crystal	space group	functional	remark	result
KSb2	C2/m	r2SCAN with spin–orbit coupling	The undoped crystal's own electrons and holes change the coefficient by 10 μV/K or more up to 10¹⁹ per cm³ at 600 K and up to 10²⁰ at 900 K, and the second set's often at heavier doping and lower temperature too. Those values, of which some even have their sign reversed, hang on the gap, and on giving electrons and holes the same relaxation time. r2SCAN usually makes a gap too narrow. HSE06 gives these bands a gap of 0.64 eV	intrinsic S at T = 300 K (DOS scattering model) -748 uV/K; intrinsic S at T = 600 K (DOS scattering model) -374 uV/K; intrinsic S at T = 900 K (DOS scattering model) -249 uV/K
ZnAlON	Pmc21	r2SCAN with spin–orbit coupling	-	intrinsic S at T = 900 K (DOS scattering model) -877 uV/K
Zn2CuCa2P3	P63/mmc	r2SCAN with spin–orbit coupling	The undoped crystal's own electrons and holes change the coefficient by 10 μV/K or more up to 10¹⁹ per cm³ at 600 K and up to 10¹⁹ at 900 K, and the second set's often at heavier doping and lower temperature too. Those values hang on the gap, and on giving electrons and holes the same relaxation time. r2SCAN usually makes a gap too narrow. HSE06 gives these bands a gap of 0.88 eV	intrinsic S at T = 300 K (DOS scattering model) 537 uV/K; intrinsic S at T = 600 K (DOS scattering model) 315 uV/K; intrinsic S at T = 900 K (DOS scattering model) 250 uV/K
rock-salt ErAs	-	r2SCAN with spin–orbit coupling	The undoped crystal's own electrons and holes change the coefficient by 10 μV/K or more up to 10²⁰ per cm³ at 300 K, up to 10²¹ at 600 K and up to 10²¹ at 900 K, and the second set's often at heavier doping and lower temperature too. Those values, of which some even have their sign reversed, hang on the overlap, and on giving electrons and holes the same relaxation time. r2SCAN can close a real gap. In the DFT code and without spin-orbit coupling, HSE06 gives these bands no gap	intrinsic S at T = 300 K (DOS scattering model) -6 uV/K; intrinsic S at T = 600 K (DOS scattering model) -11 uV/K; intrinsic S at T = 900 K (DOS scattering model) -14 uV/K
γ-DyH3	-	r2SCAN with spin–orbit coupling	The undoped crystal's own electrons and holes change the coefficient by 10 μV/K or more up to 10¹⁹ per cm³ at 300 K, up to 10¹⁹ at 600 K and up to 10²⁰ at 900 K, and the second set's often at heavier doping and lower temperature too. Those values hang on the gap, and on giving electrons and holes the same relaxation time. r2SCAN can close a real gap. In the DFT code and without spin-orbit coupling, HSE06 gives these bands a gap of 0.22 eV	intrinsic S at T = 300 K (DOS scattering model) 36 uV/K; intrinsic S at T = 600 K (DOS scattering model) 36 uV/K; intrinsic S at T = 900 K (DOS scattering model) 35 uV/K